N1 Ta1 W1 [P4/nmm], zirconium at the tantalum position (ZrTa), on 1 of 8 sublattice sites | WC (remark: doubtful: it includes the strain energy of another functional's geometry) | substitution energy E_sub: -1.25 eV